r2SCAN predicts that Cu₂Pd₉Sb [P4/mmm] has a color coordinate L* of 84, an a* of 1, a b* of 3 and a C*ab of 3. r2SCAN predicts that CdV₄O₁₀ [Amm2] (under uniaxial strain of +1.5% in the [001] direction) has a distance from cadmium to the furthest atom in its first coordination sphere of 2.217 angstrom and a mean transverse strain ε_trans of -0.187 %. HSE06 predicts that In₂Au₂B [Immm] has a formation energy of 0.35 eV/atom. r2SCAN predicts that IrHfYO₆ [P-31c] has a formation energy of -2.59 eV/atom. MS0 gives Pt₂YCa [P4/mmm] (under uniaxial strain of -0.75% in the [001] direction) an average DOS within approximately ±0.2 eV of the Fermi level of 0.411 states/eV per atom, an average Fermi velocity of 7.301 10⁵ m/s, an E(ε) − E(0) of 0.212 meV/atom and a stress along the uniaxial loading direction (positive for tension) of -0.654 GPa. r2SCAN predicts that ScCuAs₂O₇ [C2] has an abs(CQ) for Sc of 10.8 MHz, a highest pure quadrupole resonance frequency of scandium of 2.32 MHz, a Vzz at the As nucleus of 11.4 ×10²¹ V/m², an EFG asymmetry parameter η at the As site of 0.02, an abs(CQ) for As of 85.6 MHz and a highest pure quadrupole resonance frequency of arsenic of 42.8 MHz. HSE06 gives BaO₂ [I4₁/amd] (remark: doubtful: the run may have ended in a false, metastable or unconverged electronic or spin state) a calculated energy band gap of 0.00 eV. r2SCAN predicts that La3AuO6 [P2/m] has an average volume per atom of 15.5 A^3/atom.